HSE06+D3(BJ) run on BiSb3Te4I4 (P3m1, #156) finished: cell volume = 410.1 Å³, number of atoms in the cell = 12, volume per atom = 34.17 Å³
BLYP run on HoMnO3 (P63cm) finished: cell volume = 384.6 Å³, number of formula units Z = 6
DFT (PBE) run on CSi3 (P3m1, #156) finished: cell volume = 119.3 Å³, number of atoms in the cell = 8
SevenNet-l3i5 (machine-learned potential) run on ordered GaAs0.25P0.75 (Amm2, #38) finished: cell volume = 342.8 Å³, number of atoms in the cell = 16
DFT (PBE) run on LiCl (P63mc) finished: cell volume (Z = 2) = 84.15 Å³
HISS run on TaRuFeZn (F-43m, #216) finished: cell volume = 225.9 Å³, number of atoms in the cell = 16, volume per atom = 14.12 Å³
DFT (PBE) run on SrMo6S8 (R-3) finished: cell volume (hexagonal axes) = 867.6 Å³, number of atoms in the cell = 45
hybrid DFT (HSE06) run on MgBr2 (P-3m1) finished: cell volume = 92.40 Å³, number of atoms in the cell = 3